Calculated properties

Crystal  Space group  Method  Cell volume V [Å³]  Number of formula units Z
La<sub>5</sub>Pb<sub>3</sub>  P6<sub>3</sub>/mcm, no. 193  r2SCAN  567.7  2